CrPt (space group P4/mmm) by PBEsol+DMFT (remark: not the ground state) -> Sommerfeld constant 21.50 mJ/(mol K²)